Computed values

Ba3Zn2Ga3 (space group C2/m, monoclinic) by r2SCAN meta-GGA -> CIELAB lightness L* 77, a* value 1, CIELAB yellow-blue coordinate b* 13, C* value in CIELAB color space 13
Hf2Cu2Ga3 (space group C2/m, monoclinic) by r2SCAN meta-GGA -> CIELAB lightness L* 77, a* value -2, CIELAB yellow-blue coordinate b* 1, C* value in CIELAB color space 2
Ag4Au (space group C2/m) by r2SCAN meta-GGA -> CIELAB lightness L* 97, a* value -5, CIELAB yellow-blue coordinate b* 13, C* value in CIELAB color space 14
Ti4Rh3Zn (space group P4/mmm, tetragonal) by r2SCAN meta-GGA -> CIELAB lightness L* 76, a* value -1, CIELAB yellow-blue coordinate b* 2, C* value in CIELAB color space 2
PtAg2Au5 (space group Pbam, orthorhombic) by r2SCAN meta-GGA -> CIELAB lightness L* 82, a* value 2, CIELAB yellow-blue coordinate b* 7, C* value in CIELAB color space 7
HfNb2Pd9 (space group I4/mmm, tetragonal) by r2SCAN meta-GGA -> CIELAB lightness L* 78, a* value 1, CIELAB yellow-blue coordinate b* -4, C* value in CIELAB color space 5
Zr2AuO (space group Cmcm, orthorhombic) by r2SCAN meta-GGA -> CIELAB lightness L* 79, a* value -1, CIELAB yellow-blue coordinate b* 7, C* value in CIELAB color space 7
YZrAs2 (space group P4/mmm, tetragonal) by r2SCAN meta-GGA -> CIELAB lightness L* 65, a* value 0.00, CIELAB yellow-blue coordinate b* -3, C* value in CIELAB color space 3
CaAlSn2 (space group I4/mmm, tetragonal) by r2SCAN meta-GGA -> CIELAB lightness L* 78, a* value -1, CIELAB yellow-blue coordinate b* -5, C* value in CIELAB color space 5
Mg2TiZn6 (space group P6/mmm, hexagonal) by r2SCAN meta-GGA -> CIELAB lightness L* 84, a* value 0.00, CIELAB yellow-blue coordinate b* -1, C* value in CIELAB color space 1
YRuPdGe2 (space group I-4m2) by r2SCAN meta-GGA -> CIELAB lightness L* 74, a* value 7, CIELAB yellow-blue coordinate b* 8, C* value in CIELAB color space 10
Pd3Cd2In (space group Cmmm) by r2SCAN meta-GGA -> CIELAB lightness L* 78, a* value 9, CIELAB yellow-blue coordinate b* 15, C* value in CIELAB color space 18
Au2Zn3 (space group P-3m1, trigonal) by r2SCAN meta-GGA -> CIELAB lightness L* 84, a* value -1, CIELAB yellow-blue coordinate b* 1, C* value in CIELAB color space 2
MgZr2N (space group R3m) by r2SCAN meta-GGA -> CIELAB lightness L* 75, a* value -3, CIELAB yellow-blue coordinate b* 4, C* value in CIELAB color space 5
NaYCu2P2 (space group P-3m1, trigonal) by r2SCAN meta-GGA -> CIELAB lightness L* 73, a* value -4, CIELAB yellow-blue coordinate b* 15, C* value in CIELAB color space 15
Sn5PSe4 (space group I4/mmm, tetragonal) by r2SCAN+rVV10 -> CIELAB lightness L* 85, a* value -2, CIELAB yellow-blue coordinate b* -2, C* value in CIELAB color space 3
LaPt3B (space group P4mm, tetragonal) by r2SCAN meta-GGA -> CIELAB lightness L* 80, a* value 6, CIELAB yellow-blue coordinate b* 4, C* value in CIELAB color space 7
Zr5Si3 (space group I4/mcm) by r2SCAN meta-GGA -> CIELAB lightness L* 72, a* value 2, CIELAB yellow-blue coordinate b* -3, C* value in CIELAB color space 3
PtAuSb (space group C2/m, monoclinic) by r2SCAN meta-GGA -> CIELAB lightness L* 84, a* value 0.00, CIELAB yellow-blue coordinate b* 7, C* value in CIELAB color space 7
Zr6Co23 (space group Fm-3m, cubic) by r2SCAN meta-GGA -> CIELAB lightness L* 81, a* value -1, CIELAB yellow-blue coordinate b* 0.00, C* value in CIELAB color space 1
SnSbTe2 (space group P4/mmm, tetragonal) by r2SCAN+rVV10 -> CIELAB lightness L* 90, a* value 0.00, CIELAB yellow-blue coordinate b* 1, C* value in CIELAB color space 2
TiCoNiIn (space group F-43m, cubic) by r2SCAN meta-GGA -> CIELAB lightness L* 73, a* value 11, CIELAB yellow-blue coordinate b* -7, C* value in CIELAB color space 13
Y6GaP2S3 (space group C2/m) by r2SCAN meta-GGA -> CIELAB lightness L* 59, a* value 6, CIELAB yellow-blue coordinate b* 1, C* value in CIELAB color space 6
HfZrSnC (space group P63mc, hexagonal) by r2SCAN meta-GGA -> CIELAB lightness L* 75, a* value 0.00, CIELAB yellow-blue coordinate b* -2, C* value in CIELAB color space 2